Y16Si31P in Fmm2; DFT (PBEsol); unit cell volume (Z = 4) 3598 Å³
Ca3SbP in Cmcm; r2SCAN+rVV10; unit cell volume (Z = 4) 594.6 Å³
Ag2YGaGeO6 in C2; HSE06 hybrid DFT; unit cell volume 312.5 Å³; number of formula units Z 2
LaYTaNbO8 in C2; DFT (PBEsol); unit cell volume 306.6 Å³; number of atoms in the cell 24
L12 scandium trialuminide; r2SCAN+D3; unit cell volume (Z = 1) 67.00 Å³; volume per atom 16.75 Å³
Ga2TeS in R3m; rev-vdW-DF2; unit cell volume (hexagonal axes) 314.9 Å³; number of formula units Z 3; volume per atom 26.24 Å³
ordered Hf0.5Zr0.5Si0.5Ge0.5 in Pmma; r2SCAN meta-GGA; unit cell volume (8 atoms) 148.1 Å³
Sb4Se3 in R-3m; rev-vdW-DF2; unit cell volume (hexagonal axes) 592.9 Å³; number of formula units Z 3
Cr2Mn2Fe2Si5 in Ibam; DFT (PBEsol); unit cell volume 491.0 Å³; number of atoms in the cell 44
Cd3HgS4 in R3m; r2SCAN meta-GGA; unit cell volume (hexagonal axes) 613.1 Å³; number of formula units Z 3
NdPt2Zn3 in P6/mmm; DFT (PBEsol); unit cell volume 103.9 Å³; number of atoms in the cell 6; volume per atom 17.31 Å³
Li2Hg2PSb in R3m; DFT-LDA; unit cell volume (hexagonal axes) 374.8 Å³; number of formula units Z 3
thorium(IV) chloride (ThCl4) in I422; r2SCAN+rVV10; unit cell volume 251.1 Å³; number of formula units Z 2; volume per atom 25.11 Å³
ScNb3O6 in P-62m; r2SCAN meta-GGA; unit cell volume 120.0 Å³; number of formula units Z 1
CsKSeF6 in P312; PBEsol+D3(BJ); unit cell volume (Z = 1) 191.4 Å³
Cu6Zn5Ge in P2/m; r2SCAN meta-GGA; unit cell volume 151.8 Å³; number of formula units Z 1; volume per atom 12.65 Å³
GaScAl2O6 in P2_1/c; DFT (PBE); unit cell volume (Z = 2) 202.5 Å³
V4P3 in Cmcm; r2SCAN meta-GGA; unit cell volume 740.3 Å³; number of atoms in the cell 56
AgGaSe2 in R-3m; DFT-LDA; unit cell volume (hexagonal axes, Z = 3) 278.3 Å³; volume per atom 23.19 Å³
strontium zinc oxide (SrZnO2) in P3_121; DFT (PBEsol); unit cell volume (Z = 3) 179.7 Å³; volume per atom 14.97 Å³
CuMg3Ni2O6 in Cm; r2SCAN+U; unit cell volume (Z = 2) 223.2 Å³
Ca2AgIn in P4/mmm; rev-vdW-DF2; unit cell volume (4 atoms) 107.0 Å³; volume per atom 26.75 Å³
Ca3HfTiO7 in I4mm; r2SCAN meta-GGA; unit cell volume (Z = 2) 311.7 Å³
InGaO3 in R3c; PW91; unit cell volume (hexagonal axes) 344.2 Å³; number of atoms in the cell 30
C7H10N2O2 in P-1; r2SCAN+rVV10; unit cell volume 341.0 Å³; number of formula units Z 2
SiSn in Pm-3m; r2SCAN meta-GGA; unit cell volume 41.96 Å³; number of formula units Z 1
BeMoN2 in P6_3/mmc; r2SCAN meta-GGA; unit cell volume 66.08 Å³; number of atoms in the cell 8
SrInN in P4/nmm; DFT (PBEsol); unit cell volume (Z = 2) 121.6 Å³
BaAg2MnS4 in I222; SevenNet-0 (machine-learned potential) (remark: doubtful: it relaxed to a cell whose proportions differ from the given one's by over 8%); unit cell volume (16 atoms) 371.7 Å³
AlGa2N3 in Imm2; DFT (PBEsol); unit cell volume (12 atoms) 132.8 Å³
NBT (NaBiTi2O6) in C2/c; MACE-MPA-0 (machine-learned potential); unit cell volume 647.5 Å³; number of atoms in the cell 40
Ca8PbSn3O16 in P2/m; r2SCAN meta-GGA; unit cell volume 369.9 Å³; number of atoms in the cell 28